r2SCAN+SOC predicts that tetragonal LaOF has a VB spin splitting of 0.00 meV, a spin-splitting parameter α of the valence band of 0.00 eV Å, a conduction-band spin splitting of 0.00 meV and a conduction-band spin-splitting coefficient α of 0.00 eV Å.

r2SCAN+SOC gives NaLiPbSe2 (space group C2/m) a VB spin splitting of 0.00 meV, a spin-splitting parameter α of the valence band of 0.00 eV Å, a conduction-band spin splitting of 0.00 meV and a conduction-band spin-splitting coefficient α of 0.00 eV Å.

r2SCAN+SOC predicts that Ba₂OF₂ (space group P4₂/mcm) has a VB spin splitting of 0.00 meV, a spin-splitting parameter α of the valence band of 0.00 eV Å, a conduction-band spin splitting of 0.00 meV and a conduction-band spin-splitting coefficient α of 0.00 eV Å.

r2SCAN+SOC predicts that CH₃NH₃F (space group R3m) has a VB spin splitting of 17 meV, a spin-splitting parameter α of the valence band of 0.08 eV Å and a conduction-band spin splitting of 0.00 meV.

r2SCAN+SOC predicts that C₆H₁₀S₂ (space group P2₁/c) has a VB spin splitting of 0.00 meV, a spin-splitting parameter α of the valence band of 0.00 eV Å, a conduction-band spin splitting of 0.00 meV and a conduction-band spin-splitting coefficient α of 0.00 eV Å.

r2SCAN+SOC gives C₁₂H₁₆Br₂ (space group P2₁/c) a VB spin splitting of 0.00 meV, a spin-splitting parameter α of the valence band of 0.00 eV Å, a conduction-band spin splitting of 0.00 meV and a conduction-band spin-splitting coefficient α of 0.00 eV Å.

r2SCAN+SOC gives ZnInGaTe2S2 (space group P1) a VB spin splitting of 14 meV, a spin-splitting parameter α of the valence band of 0.36 eV Å, a conduction-band spin splitting of 8 meV and a conduction-band spin-splitting coefficient α of 0.38 eV Å.

r2SCAN+SOC predicts that CsLiCeS₃ (cesium lithium cerium sulfide) (space group P2₁/m) has a VB spin splitting of 0.00 meV, a spin-splitting parameter α of the valence band of 0.00 eV Å, a conduction-band spin splitting of 0.00 meV and a conduction-band spin-splitting coefficient α of 0.00 eV Å.

r2SCAN+SOC gives C12H16F6O6 (space group P21212) a VB spin splitting of 0.00 meV and a conduction-band spin splitting of 0.00 meV.

r2SCAN+SOC predicts that NaTl₂InCl₆ (sodium thallium indium chloride) (space group P2₁/c) has a VB spin splitting of 0.00 meV, a spin-splitting parameter α of the valence band of 0.00 eV Å, a conduction-band spin splitting of 0.00 meV and a conduction-band spin-splitting coefficient α of 0.00 eV Å.

r2SCAN+SOC predicts that LuF₃ (lutetium fluoride) (space group P3̄m1) has a VB spin splitting of 0.00 meV, a spin-splitting parameter α of the valence band of 0.00 eV Å, a conduction-band spin splitting of 0.00 meV and a conduction-band spin-splitting coefficient α of 0.00 eV Å.

r2SCAN+SOC predicts that CuIrSiS₄ (space group Imma) has a VB spin splitting of 0.00 meV, a spin-splitting parameter α of the valence band of 0.00 eV Å, a conduction-band spin splitting of 0.00 meV and a conduction-band spin-splitting coefficient α of 0.00 eV Å.

r2SCAN+SOC predicts that Ca₅(HAsO₄)₂(AsO₄)₂·4H₂O (space group C2/c) has a VB spin splitting of 0.00 meV, a spin-splitting parameter α of the valence band of 0.00 eV Å, a conduction-band spin splitting of 0.00 meV and a conduction-band spin-splitting coefficient α of 0.00 eV Å.

r2SCAN+SOC predicts that Rb3K2AuBi2 (space group R-3m) has a VB spin splitting of 0.00 meV, a spin-splitting parameter α of the valence band of 0.00 eV Å, a conduction-band spin splitting of 0.00 meV and a conduction-band spin-splitting coefficient α of 0.00 eV Å.

r2SCAN+SOC gives RbNa₂BN₂ (space group I4/mmm) a VB spin splitting of 0.00 meV, a spin-splitting parameter α of the valence band of 0.00 eV Å, a conduction-band spin splitting of 0.00 meV and a conduction-band spin-splitting coefficient α of 0.00 eV Å.

r2SCAN+SOC gives BaPdTeO₆ (space group P312) a VB spin splitting of 100 meV and a conduction-band spin splitting of 10 meV.

r2SCAN+SOC gives KO₄H₄F (space group Pbca) a VB spin splitting of 0.00 meV, a spin-splitting parameter α of the valence band of 0.00 eV Å, a conduction-band spin splitting of 0.00 meV and a conduction-band spin-splitting coefficient α of 0.00 eV Å.

r2SCAN+SOC gives BaGeS3 (space group P21/c) a VB spin splitting of 0.00 meV, a spin-splitting parameter α of the valence band of 0.00 eV Å, a conduction-band spin splitting of 0.00 meV and a conduction-band spin-splitting coefficient α of 0.00 eV Å.

r2SCAN+SOC predicts that C₁₃H₁₂Cl₂O₆Zn (space group P1̄) has a VB spin splitting of 0.00 meV, a spin-splitting parameter α of the valence band of 0.00 eV Å, a conduction-band spin splitting of 0.00 meV and a conduction-band spin-splitting coefficient α of 0.00 eV Å.

r2SCAN+SOC predicts that Ba2ZnZrTe5 (space group Cmc21) has a VB spin splitting of 0.00 meV, a spin-splitting parameter α of the valence band of 0.21 eV Å, a conduction-band spin splitting of 0.00 meV and a conduction-band spin-splitting coefficient α of 0.20 eV Å.

r2SCAN+SOC predicts that RbSrAlF₆ (rubidium strontium aluminum fluoride) (space group Imma) has a VB spin splitting of 0.00 meV, a spin-splitting parameter α of the valence band of 0.00 eV Å, a conduction-band spin splitting of 0.00 meV and a conduction-band spin-splitting coefficient α of 0.00 eV Å.

r2SCAN+SOC predicts that Rb₂NpNb₃O₁₂ (rubidium neptunium niobium oxide) (space group R3̄m) has a VB spin splitting of 0.00 meV, a spin-splitting parameter α of the valence band of 0.00 eV Å, a conduction-band spin splitting of 0.00 meV and a conduction-band spin-splitting coefficient α of 0.00 eV Å.

r2SCAN+SOC gives C₁₂H₁₂O₄ (space group C2/m) a VB spin splitting of 0.00 meV, a spin-splitting parameter α of the valence band of 0.00 eV Å, a conduction-band spin splitting of 0.00 meV and a conduction-band spin-splitting coefficient α of 0.00 eV Å.

r2SCAN+SOC predicts that Ga₅P₃Te₂S (space group Pmm2) has a VB spin splitting of 0.00 meV, a spin-splitting parameter α of the valence band of 0.19 eV Å, a conduction-band spin splitting of 0.00 meV and a conduction-band spin-splitting coefficient α of 0.20 eV Å.

r2SCAN+SOC gives BaAg₂SiTe₃Se (space group P1) a VB spin splitting of 23 meV, a spin-splitting parameter α of the valence band of 0.51 eV Å, a conduction-band spin splitting of 19 meV and a conduction-band spin-splitting coefficient α of 0.49 eV Å.

r2SCAN+SOC gives BaPd2O3 (space group I41/amd) a VB spin splitting of 0.00 meV, a spin-splitting parameter α of the valence band of 0.00 eV Å, a conduction-band spin splitting of 0.00 meV and a conduction-band spin-splitting coefficient α of 0.00 eV Å.

r2SCAN+SOC predicts that Cs2TlYCl6 (space group P21/c) has a VB spin splitting of 0.00 meV, a spin-splitting parameter α of the valence band of 0.00 eV Å, a conduction-band spin splitting of 0.00 meV and a conduction-band spin-splitting coefficient α of 0.00 eV Å.

r2SCAN+SOC predicts that HgAsO₃ (space group P3̄1m) has a VB spin splitting of 0.00 meV, a spin-splitting parameter α of the valence band of 0.00 eV Å, a conduction-band spin splitting of 0.00 meV and a conduction-band spin-splitting coefficient α of 0.00 eV Å.

r2SCAN+SOC predicts that SrSc₂O₄ (strontium scandium oxide) (space group Fd3̄m) has a VB spin splitting of 0.00 meV, a spin-splitting parameter α of the valence band of 0.00 eV Å, a conduction-band spin splitting of 0.00 meV and a conduction-band spin-splitting coefficient α of 0.00 eV Å.

r2SCAN+SOC gives RbIO₄ (space group I4₁/a) a VB spin splitting of 0.00 meV, a spin-splitting parameter α of the valence band of 0.00 eV Å, a conduction-band spin splitting of 0.00 meV and a conduction-band spin-splitting coefficient α of 0.00 eV Å.

r2SCAN+SOC gives Ac₂NBr₃ (space group Ibam) a VB spin splitting of 0.00 meV, a spin-splitting parameter α of the valence band of 0.00 eV Å, a conduction-band spin splitting of 0.00 meV and a conduction-band spin-splitting coefficient α of 0.00 eV Å.

r2SCAN+SOC gives NaPaOS₂ (space group Cmcm) a VB spin splitting of 0.00 meV, a spin-splitting parameter α of the valence band of 0.00 eV Å, a conduction-band spin splitting of 0.00 meV and a conduction-band spin-splitting coefficient α of 0.00 eV Å.